crystal  symmetry  theory  result
TiHf2Ga  P4/mmm, #123  r²SCAN-L  cell volume (4 atoms) 74.47 Å³; volume per atom 18.62 Å³
Cu2CrNiO4  P2/c, #13  PBE+U  volume of the conventional unit cell (16 atoms) 181.9 Å³; volume per atom 11.37 Å³